{"compound": "KCrF6", "space_group": "R-3", "method": "r2SCAN+U", "unit-cell volume (hexagonal axes) [Å³]": 330.0, "number of atoms in the cell": 24}
{"compound": "V8TeSe3", "space_group": "I4mm", "method": "r2SCAN+D3(BJ)", "cell volume V [Å³]": 389.8, "number of formula units Z": 2, "volume per atom [Å³]": 16.24}
{"compound": "β-GaS", "space_group": "P63/mmc", "method": "sX-LDA", "unit cell volume (Z = 4) [Å³]": 169.5, "volume per atom [Å³]": 21.18}
{"compound": "Ti2Ga3B", "space_group": "Imm2", "method": "PET-OMat-S (machine-learned potential)", "conventional cell volume (12 atoms) [Å³]": 173.2}
{"compound": "Na2Mg2AsP", "space_group": "P-4m2", "method": "TPSS", "unit-cell volume [Å³]": 134.6, "number of atoms in the cell": 6}
{"compound": "Sc2SiTe", "space_group": "R3m", "method": "r2SCAN", "cell volume (hexagonal axes) [Å³]": 280.4, "number of formula units Z": 3}
{"compound": "normal spinel MgGa2O4", "method": "r2SCAN", "cell volume V [Å³]": 582.4, "number of formula units Z": 8}
{"compound": "ZnO", "space_group": "R3m", "method": "PBEsol", "cell volume V (hexagonal axes) [Å³]": 353.2, "number of atoms in the cell": 30}